First-principles data

rVV10 gives BiAs7S12 [Pm] a cell volume V of 463.9 Å³ and a number of atoms in the cell of 20.
r2SCAN+rVV10 gives Rb2ThCl6 [Fm-3m] a unit cell volume (Z = 4) of 1135 Å³.
r2SCAN+rVV10 predicts that MnLi2Se2 [Ibam] has a volume of the unit cell (20 atoms) of 389.4 Å³.
AM05 gives HfMoNi6 [P-6m2] a volume of the unit cell of 94.79 Å³ and a number of formula units Z of 1.
r2SCAN meta-GGA predicts that CuMg2Sr2 [C2/c] has a volume of the conventional unit cell (Z = 4) of 610.6 Å³ and a volume per atom of 30.53 Å³.
HSE06 hybrid DFT gives PdFe2 [Fd-3m] (remark: doubtful) a unit-cell volume (24 atoms) of 322.5 Å³.
PET-MAD-S 1.6 (machine-learned potential) gives AlGaInN3 [P3m1] a conventional cell volume (Z = 2) of 148.6 Å³.
DFT-LDA predicts that As2S2Te [I41md] (remark: doubtful: it relaxed to a cell whose proportions differ from the given one's by over 8%) has a conventional cell volume (20 atoms) of 467.3 Å³.
PET-OMat-S (machine-learned potential) predicts that tetragonal Nb4N3 has a conventional cell volume (14 atoms) of 170.9 Å³ and a volume per atom of 12.20 Å³.
r2SCAN+rVV10 gives RuKP [P2_13] a unit cell volume (Z = 4) of 258.7 Å³.
PBE0+SOC predicts that In2AsSb [I-42d] has a unit cell volume of 503.7 Å³ and a number of atoms in the cell of 16.
r2SCAN+rVV10 gives Zr2Se3S [Pm] a conventional cell volume of 149.9 Å³ and a number of formula units Z of 1.
r2SCAN meta-GGA predicts that CuPt3Mn4Sb4 [P-43m] has a conventional cell volume (12 atoms) of 236.5 Å³.
SevenNet-l3i5 (machine-learned potential) gives W2MoGe2Si4 [I4mm] a conventional cell volume (18 atoms) of 256.7 Å³.
PET-OMat-S (machine-learned potential) gives Li3Sb [P4/mmm] a unit-cell volume of 73.34 Å³, a number of formula units Z of 1 and a volume per atom of 18.34 Å³.
SOGGA predicts that Hf2CS MAX phase [P63/mmc] has a volume of the unit cell of 114.6 Å³, a number of atoms in the cell of 8 and a volume per atom of 14.32 Å³.
r2SCAN meta-GGA gives CePtZn [Pnma] a cell volume (Z = 4) of 247.1 Å³.
r2SCAN meta-GGA gives GaMgTh [I4/mmm] a unit cell volume of 293.3 Å³ and a number of formula units Z of 4.
PET-MAD-S 1.6 (machine-learned potential) predicts that BeNa2GeSe4 [I-4] has a conventional cell volume (16 atoms) of 386.8 Å³.
PET-OMAD-S (machine-learned potential) predicts that Na3GaH6 [Fm-3m] has a cell volume (40 atoms) of 469.5 Å³ and a volume per atom of 11.74 Å³.
r2SCAN meta-GGA predicts that Ir2Cu2S3O3 [Cm] has a volume of the unit cell (20 atoms) of 298.1 Å³.
r2SCAN meta-GGA gives Ti4ZrHfN6 [Cm] a unit-cell volume (Z = 2) of 249.3 Å³ and a volume per atom of 10.39 Å³.
HSE06 hybrid DFT gives NiBr2 [Pa-3] (remark: not the ground state; doubtful) a volume of the unit cell (12 atoms) of 240.4 Å³.
r2SCAN meta-GGA predicts that Li2GeTeO6 [R3] has a cell volume V (hexagonal axes, 30 atoms) of 280.8 Å³.
HSE06 hybrid DFT gives ZnCd6Se7 [R3m] a unit-cell volume (hexagonal axes) of 1182 Å³ and a number of atoms in the cell of 42.
HSE06 hybrid DFT predicts that AlScCs2Te4 [C2] has a unit-cell volume of 712.0 Å³, a number of atoms in the cell of 16 and a volume per atom of 44.50 Å³.
r2SCAN+U gives V3Li2O7 [P1] a conventional cell volume of 123.6 Å³ and a number of formula units Z of 1.
r2SCAN meta-GGA predicts that ZnLa2SrO5 [P2_1/c] has a cell volume of 544.7 Å³, a number of formula units Z of 4 and a volume per atom of 15.13 Å³.
optB88-vdW gives MoSi3C4 [P3m1] a unit-cell volume of 89.02 Å³ and a number of atoms in the cell of 8.
PET-MAD-S 1.6 (machine-learned potential) gives Sc4AlN5 [Immm] a unit cell volume (20 atoms) of 214.3 Å³.
HSE06+D3 predicts that N2H8ThW6S20Br8Cl6 [P-1] has a conventional cell volume (51 atoms) of 1075 Å³ and a volume per atom of 21.07 Å³.
r2SCAN+rVV10 gives Tc3Cs2Ge3 [P-6m2] a unit-cell volume of 443.0 Å³, a number of atoms in the cell of 16 and a volume per atom of 27.69 Å³.